Calculated properties

Crystal  Symmetry  System  Functional  E(top) − E(best other site) for H in the RPA [eV]  RPA energy of atop CO relative to its most stable non-atop site [eV]
Pd4Mg3Sb(110) surface  No. 229  sites: 2  the study of adsorption in the RPA (on RPBE's orbitals and structures)  -0.01  -0.24